Compound & Symmetry & System & experiment & Functional & Remark & Result \\
\hline
C4Cl6 & C2/m, monoclinic & at 1.5 GPa & - & HSE06+BSE & - & binding energy E_bind of the lowest momentum-direct exciton 1.969 eV; lowest bright exciton energy 4.392 eV; refractive index n at 589 nm with electron-hole interaction 1.855 \\
HfW2O8 & P-3m1 & -1.6% biaxial strain in the (0001) plane & - & HSE06+BSE & - & binding energy E_bind of the lowest momentum-direct exciton 1.324 eV; lowest bright exciton energy 4.079 eV; refractive index n at 589 nm with electron-hole interaction 1.982 \\
C5H6N2O5 & P-1, triclinic & at 6 GPa & - & G0W0+BSE & - & binding energy E_bind of the lowest momentum-direct exciton 1.335 eV; refractive index n at 589 nm with electron-hole interaction 1.862 \\
Li2RbPSe2S2 & Fmm2, orthorhombic & - & - & HSE06+BSE & - & binding energy E_bind of the lowest momentum-direct exciton 0.586 eV \\
RbMgSbCl6 & P312, trigonal & - & - & HSE06+BSE & - & binding energy E_bind of the lowest momentum-direct exciton 1.127 eV; lowest bright exciton energy 3.298 eV; refractive index n at 589 nm with electron-hole interaction 2.037 \\
C9H5N & P-1 & - & - & G0W0+BSE & - & binding energy E_bind of the lowest momentum-direct exciton 1.784 eV; lowest bright exciton energy 3.866 eV; refractive index n at 589 nm with electron-hole interaction 1.901 \\
CaSnF6 & Fm-3m & - & - & HSE06+BSE & - & binding energy E_bind of the lowest momentum-direct exciton 3.363 eV; lowest bright exciton energy 5.343 eV; refractive index n at 589 nm with electron-hole interaction 1.424 \\
NaCaP & F-43m, cubic & - & - & HSE06+BSE & - & binding energy E_bind of the lowest momentum-direct exciton 0.352 eV \\
Mg2ZnO3 & Immm & - & - & HSE06+BSE & - & binding energy E_bind of the lowest momentum-direct exciton 0.595 eV; refractive index n at 589 nm with electron-hole interaction 1.916 \\
NaF5 & I41/amd & - & - & G0W0+BSE & doubtful: the k-mesh, or the interpolation on it, may be too coarse & binding energy E_bind of the lowest momentum-direct exciton 0.828 eV; lowest bright exciton energy 1.473 eV; optical absorption threshold at 10 per micron 1.609 eV \\
GeH4 & P212121, orthorhombic & - & - & G0W0+BSE & - & binding energy E_bind of the lowest momentum-direct exciton 1.072 eV; lowest bright exciton energy 8.373 eV; refractive index n at 589 nm with electron-hole interaction 1.635 \\
bromoform (CHBr3) & P63, hexagonal & - & - & HSE06+BSE & - & binding energy E_bind of the lowest momentum-direct exciton 2.249 eV; lowest bright exciton energy 3.477 eV; refractive index n at 589 nm with electron-hole interaction 1.901 \\
H5NCl2 & Imm2, orthorhombic & - & - & HSE06+BSE & - & binding energy E_bind of the lowest momentum-direct exciton 1.192 eV; lowest bright exciton energy 5.679 eV; refractive index n at 589 nm with electron-hole interaction 1.685 \\
HgSiF6 & R-3, rhombohedral & - & - & HSE06+BSE & - & binding energy E_bind of the lowest momentum-direct exciton 1.818 eV; refractive index n at 589 nm with electron-hole interaction 1.602 \\
RbSeO4F & P-1, triclinic & - & - & HSE06+BSE & - & binding energy E_bind of the lowest momentum-direct exciton 4.809 eV; lowest bright exciton energy 3.893 eV \\
LiGaSi2O6 & C222, orthorhombic & - & - & HSE06+BSE & - & binding energy E_bind of the lowest momentum-direct exciton 1.347 eV; lowest bright exciton energy 5.512 eV; refractive index n at 589 nm with electron-hole interaction 1.655 \\
fluorite-type SrCl2 & Fm-3m, cubic & under biaxial strain of +2.4% in the (111) plane, other dimensions fixed & - & G0W0+BSE & doubtful: the reference from which the result counts may be unsound & binding energy E_bind of the lowest momentum-direct exciton 0.683 eV \\
SeO2 & Pmc21 & - & SeO2 (P42/mbc): refractive index = 1.76 (at 589 nm) & HSE06+BSE & - & binding energy E_bind of the lowest momentum-direct exciton 1.275 eV; lowest bright exciton energy 4.240 eV; optical absorption threshold at 10 per micron 4.069 eV; power reflection coefficient at 589 nm 13.11 %; index of refraction n for 589 nm light 2.135 \\
La2Zr2O7 pyrochlore & - & - & - & HSE06+BSE & doubtful & binding energy E_bind of the lowest momentum-direct exciton 0.452 eV; refractive index n at 589 nm with electron-hole interaction 2.147 \\
La2AsPO8 & I-4 & - & - & HSE06+BSE & doubtful & binding energy E_bind of the lowest momentum-direct exciton 1.038 eV; lowest bright exciton energy 5.578 eV; refractive index n at 589 nm with electron-hole interaction 1.931 \\